Computed values

hexagonal Ca3Pd2In3Ge (10-10) (#189), 19.7-Å-thick slab
functional: HSE
density of states within about 0.2 eV of the Fermi level: 0.288 states/eV per atom

tetragonal Hf3RuCu2 (#123)
functional: OFR2
density of states within about 0.2 eV of the Fermi level: 0.956 states/eV per atom

tetragonal FeIr4Mg3 (#123)
functional: r2SCAN+SOC
density of states within about 0.2 eV of the Fermi level: 0.646 states/eV per atom
largest spin moment on one atom: 3.262 μB
largest orbital moment on one atom, in size: 0.110 μB

trigonal W2MnS4Se2 (#156)
functional: optB88-vdW
remark: not the ground state
density of states within about 0.2 eV of the Fermi level: 0.266 states/eV per atom
spin polarisation near the Fermi level: 66.72 %
largest spin moment on one atom: 1.252 μB

tetragonal Hg7Cu (#139)
functional: optB88-vdW
density of states within about 0.2 eV of the Fermi level: 0.325 states/eV per atom

TiCoGe, (10-10) slab, thickness ≈ 10 Å, indices referred to the ordered cell
functional: HSE
density of states within about 0.2 eV of the Fermi level: 0.645 states/eV per atom

orthorhombic Cu5AuSn2 (#38), -1.5% isotropic strain within the (001) plane
functional: r²SCAN
density of states within about 0.2 eV of the Fermi level: 0.243 states/eV per atom
energy relative to the unstrained cell: 3.036 meV/atom
mean in-plane stress, positive in tension: -2.129 GPa

Ti2MoCu (Fm-3m)
functional: optB88-vdW+SOC
density of states within about 0.2 eV of the Fermi level: 0.805 states/eV per atom

hexagonal AlCo3Ge2 (#191), fixed SnCo3Ge2 cell
functional: PBEsol+SOC
density of states within about 0.2 eV of the Fermi level: 0.775 states/eV per atom
largest spin moment on one atom: 0.063 μB
largest orbital moment on one atom, in size: 0.007 μB

Zr2ZnO (Cmcm)
functional: N12
density of states within about 0.2 eV of the Fermi level: 0.485 states/eV per atom

tetragonal Tl3H2F (#139), fixed K3H2F cell
functional: TPSS
density of states within about 0.2 eV of the Fermi level: 0.112 states/eV per atom

Ba2LaIrO6 (C2/m)
functional: GGA-PBEsol
density of states within about 0.2 eV of the Fermi level: 0.352 states/eV per atom
spin polarisation near the Fermi level: -90.90 %
largest spin moment on one atom: 0.839 μB